Computed values

## PbSe$_{3}$Sn$_{2}$ (P$\bar{3}$m1, no. 164)
r2SCAN results
remark: without LO-TO splitting
top optical phonon: 158 cm-1

## Bi$_{3}$BrO$_{4}$ (P4/mmm, no. 123)
PBEsol+D3 results
remark: without LO-TO splitting
top optical phonon: 493 cm-1

## In2SnTe5 (P1)
r2SCAN results
remark: without LO-TO splitting
top optical phonon: 183 cm-1

## Sc$_{4}$Te$_{3}$ (R$\bar{3}$m, no. 166)
r2SCAN+rVV10 results
remark: without LO-TO splitting
top optical phonon: 229 cm-1